First-principles data

With r2SCAN+rVV10 with HSE06 band edges, we obtain for substitutional F on the S site in antimony sulfide in No. 12 (4i, frac. coords. 0.43 0 0.66, growth conditions minimizing the defect's E_form) a formation energy (EF = Eg/2) of 0.41 eV.